Simulation summary

| Compound | Space group | System | Theory | Result |
|---|---|---|---|---|
| (SCl₃)(AsF₆) | P2₁2₁2₁ | - | r2SCAN+rVV10 | energy above hull 0.0 meV/atom; cohesive energy 3.03 eV/atom; density 2.82 g/cm³ |
| Cd5HgZn2Se8 | P3m1 | - | Stillinger-Weber (force field) | lowest optical phonon at the zone centre (negative if imaginary) 22.39 cm⁻¹ |
| La₃PuO₆Cl₃ | P2₁ | - | r2SCAN+U | mean Bader charge (La) 2.20 e; mean Bader charge (Pu) 2.61 e; mean Bader charge (O) -1.16 e; mean Bader charge (Cl) -0.75 e |
| kesterite Cu₂ZnGeTe₄ | - | substitutional nickel impurity at the zinc site | r2SCAN+rVV10 with HSE06 band edges | unpaired electrons (charge 0) 2; unpaired electrons (charge -1) 1 |
| Y₆CoAl₂ | Imm2 | - | r²SCAN | log moment slope with log volume 0.60; hydrostatic bulk modulus 55.1 GPa |
| Y₂Fe₂Ni₁₅ | R3̄m | - | r²SCAN | magnetisation 0.66 T; spin polarisation at Fermi level -68 % |
| YAuTe₂ | R3̄m | - | PBEsol | theoretical band gap 0.00 eV |
| Nb₂MnRu | P4/mmm | - | r²SCAN | states at the Fermi level 0.53 per eV per atom |
| Sc2Te5O13 | P-1 | - | r2SCAN+rVV10 | energy above hull 0.0 meV/atom; cohesive energy 4.75 eV/atom; density 5.56 g/cm³; formation energy with spin-orbit coupling -1.839 eV/atom |
| Sr₃Pd₇Au₂ | R3̄m | - | r²SCAN | states at Fermi level with spin-orbit coupling 0.43 per eV per atom |
| Hf₂GaN | P6₃/mmc | neutral oxygen interstitial defect, 32 atoms per supercell | HSE06 | density of states within about 0.4 eV of the Fermi level 0.242 states/eV per atom |
| MoPt₄ | C2/m | substitutional zinc impurity at the platinum site, on 1 of 24 sublattice sites | PET-OMat-S (machine-learned potential) | substitution energy -0.46 eV |